Calculated properties

ordered Sn0.75Ge0.25 [P-4m2], 300 K
functional: r2SCAN meta-GGA
size of cubic forces relative to harmonic forces in per cent for classical thermal motion: 16
percentage contribution of four-phonon processes to the scattering of heat-carrying phonons: 15
percent of lattice heat conduction due to interband phonon tunneling: 0.00

ZrSeSI2 [P-1]
functional: r2SCAN+rVV10
number of electrons in occupied 4d states per Zr atom: 2.8
number of electrons in occupied 4p states per Se atom: 4.1
occupied Se 4p band centre relative to the VBM: -2.78 eV
number of electrons in occupied 3p states per S atom: 4.3
occupied S 3p band centre relative to the VBM: -3.40 eV
number of electrons in occupied 5p states per I atom: 5.3

Tl3BSe3 [P2_1/m], positive charge carriers (holes)
functional: r2SCAN+SOC
remark: The undoped crystal's own electrons and holes change the coefficient by 10 μV/K or more up to 10¹⁸ per cm³ at 900 K, and the second set's often at heavier doping and lower temperature too. Those values hang on the gap, and on giving electrons and holes the same relaxation time. r2SCAN usually makes a gap too narrow. HSE06 gives these bands a gap of 1.10 eV
thermopower at 900 K for a doping level of 1e+18 cm⁻³: 452 μV K⁻¹
thermopower at 900 K for a doping level of 1e+19 cm⁻³: 433 μV K⁻¹
thermopower at 900 K for a doping level of 1e+20 cm⁻³: 245 μV K⁻¹
thermopower at 900 K for a doping level of 1e+21 cm⁻³: 98 μV K⁻¹

φ-AgIn2, substitutional iridium on the silver site (Ir(Ag)), 1 of 8 replaced
functional: MS1
density of states within about 0.4 eV of the Fermi energy: 0.379 states/eV per atom

TbTaO4 [P2/c]
functional: r2SCAN meta-GGA
remark: 4f levels left out
convex hull distance ΔE_hull: 0.0 meV per atom
ρ: 9.05 g/cm³
ΔEf with SOC: -3.559 eV per atom

Gd2VO4(AsO4) [I-4m2]
functional: r2SCAN meta-GGA
u_rms of Gd along c at 298 K: 0.064 Å
rms displacement of Gd perpendicular to c at 298 K: 0.072 Å
u_rms of V along c at 298 K: 0.060 Å
rms displacement of V perpendicular to c at 298 K: 0.071 Å
u_rms of As along c at 298 K: 0.060 Å
rms displacement of As perpendicular to c at 298 K: 0.071 Å

SrCaGa2Si2 [P6_3/mmc]
functional: r2SCAN meta-GGA
interband part of Im ε(ω) at a photon energy of 3 eV: 13
interband part of Im ε(ω) at a photon energy of 5 eV: 7.4

CaFeCoP2 [I-4m2]
functional: DFT (PBEsol)
C33: 128.5 GPa
C44: 109.8 GPa
Poisson's ratio (Hill): 0.180
longitudinal sound velocity vl (polycrystalline): 6.856 km/s
transverse wave speed cT in a polycrystalline solid: 4.284 km/s
θD from elastic constants: 588.7 K

LaAgF4 [P4/mmm]
functional: r2SCAN meta-GGA
remark: has imaginary modes
most negative phonon frequency: -24 cm^-1
frequency of the highest phonon mode: 421 cm^-1
highest LO phonon frequency at Γ: 404 cm^-1

Bi2TiO5 [Cmc21], In on Ti's site
functional: the study of a defect in HSE06 (with r2SCAN's lattice and size correction)
donor level below the CBM (HSE06): 3.41 eV
EA − E_VBM of the defect (HSE06): 0.51 eV
HSE06 energy separation between the deepest defect level and the nearest band edge: 0.51 eV

amorphous Ti0.6Ga0.4O1.8 on 4H-SiC
functional: r2SCAN with hybrid band edges
remark: a learned potential made the glass
hole barrier from 4H-SiC into Ti0.6Ga0.4O1.8: 2.063 eV

Cu2HgSiTe2S2 [C2], copper monovacancy (V(Cu)), growth conditions giving the lowest defect formation energy
functional: r2SCAN with HSE06 band edges
defect formation energy ΔHD,q (q = 0, EF = EV): 0.68 eV
defect formation energy ΔHD,q (q = -1, EF = EV): 0.70 eV